Calculated properties

crystal; space group; method; energy of formation [eV/atom]; observed
alpha-tantalum hemicarbide; P-3m1, no. 164; LAK; -0.68; formation enthalpy -0.737 eV/atom (298 K)
ScAl3O6; C2/c; r2SCAN meta-GGA; -3.41; -